First-principles data

Calculations on FeIn4Si5 (C2/m) with r²SCAN yield a cell volume V of 1670 Å³ and a number of atoms in the cell of 80.

Calculations on GaSn2Br5 (P-1) with r²SCAN yield a cell volume V (32 atoms) of 1041 Å³ and a volume per atom of 32.52 Å³.

With r²SCAN, we obtain for Sr2NiAgAs2 (P-6m2) a cell volume V of 140.3 Å³ and a number of atoms in the cell of 6.

Calculations on BaZn2AlGe (Fmm2) with r2SCAN+SOC yield a cell volume V (Z = 4) of 439.7 Å³ and a volume per atom of 21.98 Å³.

Calculations on ZnGeN2 (P3m1) with GGA-PBE yield a cell volume V of 47.93 Å³ and a number of formula units Z of 1.

With PET-OMat-S (machine-learned potential), we obtain for Mg3CdS4 (P-43m) a cell volume V of 190.6 Å³ and a number of formula units Z of 1.

With r²SCAN, we obtain for TaNiRuZn (F-43m) a cell volume V of 221.1 Å³ and a number of atoms in the cell of 16.

With MACE-MPA-0 (machine-learned potential), we obtain for InBiO2 (C2/c) a cell volume V (Z = 4) of 273.0 Å³.

Calculations on luzonite-type InGa3As4 with MACE-MPA-0 (machine-learned potential) yield a cell volume V of 202.2 Å³, a number of formula units Z of 1 and a volume per atom of 25.28 Å³.

Calculations on Sr2Zn2Sb2O (P63/mmc) with r²SCAN yield a cell volume V of 338.6 Å³, a number of atoms in the cell of 14 and a volume per atom of 24.19 Å³.

With r²SCAN, we obtain for Ba3Ca4O7 (Immm) a cell volume V of 481.5 Å³ and a number of atoms in the cell of 28.

Calculations on B2 LiHg with r²SCAN yield a cell volume V (Z = 1) of 35.86 Å³.

Calculations on Hg2CdTe2S (P3m1) with r2SCAN+rVV10 yield a cell volume V (Z = 1) of 188.2 Å³.

With r²SCAN, we obtain for MgAg2PbS4 (P-42m) a cell volume V of 197.1 Å³ and a number of atoms in the cell of 8.

Calculations on Ga2PBi (P-4m2) with LDA yield a cell volume V (4 atoms) of 99.30 Å³.

Calculations on Ca3Ag3SbPAs (P-6) with GGA-PBEsol yield a cell volume V (Z = 1) of 191.0 Å³ and a volume per atom of 21.22 Å³.

With HSE06, we obtain for Sr4InGa5Si2 (Imm2) a cell volume V of 624.2 Å³, a number of formula units Z of 2 and a volume per atom of 26.01 Å³.

Calculations on α-quartz SiO2 with non-SCC DFTB (tight binding) yield a cell volume V of 110.6 Å³ and a number of atoms in the cell of 9.

Calculations on In2Al2N3As (Cm) with HISS+SOC yield a cell volume V of 242.8 Å³, a number of formula units Z of 2 and a volume per atom of 15.17 Å³.

With GGA-PBE, we obtain for PdCrO2 (C2/m) a cell volume V (Z = 2) of 90.97 Å³.

Calculations on Pd2Al (Pnma) with GGA-PBEsol yield a cell volume V (12 atoms) of 169.7 Å³.

Calculations on Au2In2SnBi (Cm) with PET-MAD-S 1.6 (machine-learned potential) yield a cell volume V of 302.4 Å³ and a number of formula units Z of 2.

Calculations on marcasite-type OsP2 (Pnnm) with PET-MAD-S 1.6 (machine-learned potential) yield a cell volume V of 88.23 Å³ and a number of atoms in the cell of 6.

With r2SCAN+rVV10, we obtain for Sr2TeCl2 (P-3m1) a cell volume V of 158.1 Å³, a number of atoms in the cell of 5 and a volume per atom of 31.62 Å³.

With optB88-vdW, we obtain for Sn5S3Te2 (C2/m) a cell volume V of 585.5 Å³, a number of formula units Z of 2 and a volume per atom of 29.27 Å³.

With r²SCAN, we obtain for Mo4Ru2NiAl9 (P4mm) a cell volume V (Z = 1) of 231.6 Å³ and a volume per atom of 14.48 Å³.

With PET-MAD-S 1.6 (machine-learned potential), we obtain for HfMoN2 (P-6m2) a cell volume V (4 atoms) of 43.40 Å³ and a volume per atom of 10.85 Å³.

Calculations on BaSrZr2O6 (P4/mmm) with MACE-MPA-0+D3(BJ) (machine-learned potential) yield a cell volume V (10 atoms) of 148.5 Å³.

Calculations on RuPdP (F-43m) with BLYP yield a cell volume V of 187.2 Å³ and a number of atoms in the cell of 12.

With r²SCAN, we obtain for Ca2Mo2Si2C (C2/m) a cell volume V of 255.2 Å³ and a number of atoms in the cell of 14.

Calculations on CaGeO3 perovskite (Pnma) with r²SCAN yield a cell volume V (Z = 4) of 208.0 Å³ and a volume per atom of 10.40 Å³.

With MACE-MPA-0+D3(BJ) (machine-learned potential), we obtain for K3Cl2I (P-6m2) a cell volume V (6 atoms) of 209.0 Å³.